Computed values

Task: estimate the HSE06 result for bixbyite diindium trioxide.
Answer: calculated widest band gap in the vicinity of the Fermi level 2.632 eV and calculated ε(lowest unoccupied) − ε(highest occupied) 2.632 eV
As measured, it has a band gap of 2.7 eV.

Q: What does PET-OMat-S (machine-learned potential) give for RhAsSe (P213) (at 10 GPa)?
A: The minimum optical phonon frequency ω<sub>min</sub> at the Γ point (imaginary modes negative) is 121.4 1/cm.

Task: estimate the r2SCAN result for MoPd<sub>6</sub>Cu (No. 123).
Answer: small-sphere absorption in water over the 400–700 nm range 9.3 μm²/μm³ and small-sphere absorption in water over the 700–1350 nm range 2.2 μm²/μm³

Q: What does r2SCAN give for Mg<sub>8</sub>CuZn<sub>4</sub> (No. 87) (remark: metallic, and in good metals electrons carry most of the heat)?
A: The Pugh ratio (K/G) is 2.38, the speed of longitudinal sound waves is 4.66 km s⁻¹, the transverse sound velocity is 2.42 km s⁻¹, the Debye velocity is 2.71 km s⁻¹, the Debye temperature θ<sub>D</sub> is 304 K and the lower limit of lattice thermal conductivity is 0.75 W/mK.

Q: What does r2SCAN give for SrNp<sub>2</sub>F<sub>12</sub> (No. 140)?
A: The heat of formation is -3.74 eV/atom.

Q: What does r2SCAN give for In<sub>2</sub>Ga<sub>3</sub> (No. 43)?
A: The spectral width of the hyperbolic regime is 0.00 eV and the mean imaginary part of the interband dielectric function from 800 to 2500 nm is 109.

Q: What does r2SCAN+rVV10 give for C<sub>6</sub>H<sub>24</sub>Br<sub>2</sub>N<sub>4</sub>O<sub>2</sub> (No. 14)?
A: The hull distance is 80 meV per atom, the E<sub>coh</sub> is 3.83 eV/atom and the density is 1.74 g/cm³.

Task: estimate the r2SCAN result for Mg<sub>8</sub>Ga<sub>3</sub>Ge<sub>2</sub> (No. 65).
Answer: modulus of rigidity (G) 32.8 GPa, Young's modulus of elasticity 81.1 GPa, Poisson's ratio 0.24, density 3.35 g/cm³, bulk modulus of elasticity 51.1 GPa and universal elastic anisotropy index 0.15